DFT results

Formula & Symmetry & Method & Result \\
\hline
molybdenum ruthenium germanide (MoRuGe) & P-6m2, No. 187 & r²SCAN & conventional cell volume (Z = 1) 43.47 Å³; volume per atom 14.49 Å³ \\
rock-salt SnTe & Fm-3m & GGA-PBEsol & conventional cell volume (8 atoms) 248.3 Å³; volume per atom 31.03 Å³ \\
NiZrP2 & P4/nmm & SevenNet-l3i5 (machine-learned potential) & conventional cell volume (8 atoms) 117.8 Å³ \\
barium gadolinium zinc oxide (BaGd$_2$ZnO$_5$) & Pnma, No. 62 & B3LYP & conventional cell volume (Z = 4) 532.4 Å³ \\